DFT results

With SevenNet-0+D3(BJ) (machine-learned potential), we obtain for cubic zirconium oxysulfide a unit-cell volume of 187.2 Å³ and a number of formula units Z of 4.
With GGA-PBE, we obtain for CuAu-type IrNb a unit-cell volume (2 atoms) of 32.12 Å³.
Calculations on iridarsenite (IrAs2) (space group P21/c) with PET-OMat-S+D3(BJ) (machine-learned potential) yield a unit-cell volume of 210.1 Å³ and a number of formula units Z of 4.
Calculations on orthorhombic SnGaAu₆Sr₂ (space group Pmmn) with r2SCAN meta-GGA yield a unit-cell volume (Z = 2) of 478.4 Å³.
Calculations on orthorhombic Ni₅Fe₅Y₂ (space group Amm2) with MACE-MPA-0 (machine-learned potential) yield a unit-cell volume of 344.3 Å³, a number of atoms in the cell of 24 and a volume per atom of 14.35 Å³.
With r2SCAN meta-GGA, we obtain for orthorhombic InAu₃Cu₅ (space group Imm2) a unit-cell volume (Z = 2) of 263.7 Å³.
With r2SCAN+U, we obtain for Na2CrF4 (space group P21/c) a unit-cell volume of 177.0 Å³ and a number of atoms in the cell of 14.
Calculations on tetragonal NiPdSi₂ (space group P4mm) with GGA-PBEsol yield a unit-cell volume (4 atoms) of 50.79 Å³.
Calculations on orthorhombic FeZr₂Hf₄As₂ (space group Amm2) with vdW-DF-cx yield a unit-cell volume (18 atoms) of 332.5 Å³.
With GGA-PBEsol, we obtain for cubic FeMn₃Co₄ (space group Im3̄m) a unit-cell volume (Z = 2) of 177.7 Å³.
With SevenNet-l3i5 (machine-learned potential), we obtain for tetragonal TaNbC₂ (space group P4/mmm) a unit-cell volume of 45.34 Å³, a number of atoms in the cell of 4 and a volume per atom of 11.33 Å³.
With optPBE-vdW, we obtain for trigonal CuCd₅ (space group P3̄m1) a unit-cell volume of 128.0 Å³ and a number of formula units Z of 1.
With MACE-MPA-0 (machine-learned potential), we obtain for tetragonal Pd₃Ca₂ (space group P4/mbm) a unit-cell volume of 214.4 Å³ and a number of formula units Z of 2.
Calculations on cubic Al₃Li₅Se₆I₂ (space group I4̄3m) with r2SCAN+rVV10 yield a unit-cell volume (Z = 4) of 1568 Å³ and a volume per atom of 24.50 Å³.
Calculations on chalcopyrite CuGaSe2 (space group I-42d) with PET-OMat-S (machine-learned potential) yield a unit-cell volume (Z = 4) of 361.9 Å³.
Calculations on tetragonal In₂Sc₂YN₅ (space group I4/mmm) with PET-OMAD-S (machine-learned potential) yield a unit-cell volume of 248.5 Å³, a number of formula units Z of 2 and a volume per atom of 12.42 Å³.
With optB88-vdW, we obtain for tetragonal lutetium tantalate (space group P4̄m2) a unit-cell volume of 67.33 Å³, a number of formula units Z of 1 and a volume per atom of 11.22 Å³.
Calculations on rhombohedral Np₃PaK₄S₈ (space group R3̄m) with r2SCAN+rVV10 yield a unit-cell volume (hexagonal axes, 48 atoms) of 1273 Å³ and a volume per atom of 26.52 Å³.
Calculations on tetragonal CaSrF₄ (space group P4/mmm) with r2SCAN meta-GGA yield a unit-cell volume of 88.68 Å³ and a number of formula units Z of 1.
Calculations on monoclinic NiTiGe₂Si₂ (space group C2) with GGA-PBEsol yield a unit-cell volume (Z = 2) of 169.5 Å³.
Calculations on cubic PdLi₂Si (space group F4̄3m) with r2SCAN meta-GGA yield a unit-cell volume of 206.2 Å³, a number of atoms in the cell of 16 and a volume per atom of 12.89 Å³.
Calculations on monoclinic SnCu₂BeSe₂S₂ (space group C2) with r2SCAN-L yield a unit-cell volume (Z = 2) of 321.6 Å³.
With PET-MAD-S 1.6 (machine-learned potential), we obtain for Ta3B4 (space group Immm) a unit-cell volume (Z = 2) of 144.2 Å³.
With r2SCAN meta-GGA, we obtain for Li2PbSnS2Se2 (space group C2) a unit-cell volume of 387.2 Å³ and a number of formula units Z of 2.